- HgZn<sub>3</sub>S<sub>4</sub> [P-43m, cubic]: r2SCAN meta-GGA (remark: signs depend on the cell's orientation) piezoelectric matrix element e<sub>14</sub> (stress-charge form) 0.30 C m⁻²
- ScPd4Ga [C2/m]: r2SCAN meta-GGA Sc 3d projected DOS at the Fermi level (states/eV per Sc atom) 0.41, Pd 4d projected DOS at the Fermi level (states/eV per Pd atom) 0.16, Ga 4s projected DOS at the Fermi level (states/eV per Ga atom) 0.076, Ga 4p projected DOS at the Fermi level (states/eV per Ga atom) 0.38
- C10H14N4O2 [Cc]: r2SCAN+rVV10 number of electrons in occupied 2p states per C atom 2.7, occupied C 2p band centre relative to the VBM -5.22 eV, number of electrons in occupied 1s states per H atom 0.6, occupied H 1s band centre relative to the VBM -5.89 eV, number of electrons in occupied 2p states per O atom 4.7, occupied O 2p band centre relative to the VBM -3.98 eV
- MgAs<sub>4</sub> [P4<sub>1</sub>2<sub>1</sub>2, tetragonal], temperature: 300 K: r2SCAN meta-GGA phonon thermal conductivity in the a direction inside one 100 nm grain 2.1 W m-1 K-1, grain-interior phonon thermal conductivity parallel to b at 100 nm grain size 2.1 W m-1 K-1, c-axis lattice thermal conductivity of a single 100 nm grain 1.7 W m-1 K-1
- MgGaSiN<sub>3</sub> [Cc, monoclinic]: WC calculated E<sub>g</sub> (direct) 3.703 eV
- CoTi4(PO4)6 [R-3]: r2SCAN+U number of electrons in occupied 3d states per Co atom 7.1, occupied Co 3d band centre relative to the VBM -2.62 eV, number of electrons in occupied 3d states per Ti atom 1.9, occupied Ti 3d band centre relative to the VBM -4.03 eV, number of electrons in occupied 3p states per P atom 1.0, occupied P 3p band centre relative to the VBM -5.32 eV
- PtPdSi<sub>4</sub> [R-3m, rhombohedral], (11-20) facet, thickness t = 4.1 Å: MS-B86bl density of states N(E) averaged over approximately E<sub>F</sub> ± 0.2 eV 0.319 states/eV per atom
- Mo5Pt4 [I4/mmm]: r2SCAN meta-GGA Bader volume averaged over Mo sites 13.6 Å³, Bader volume averaged over Pt sites 17.5 Å³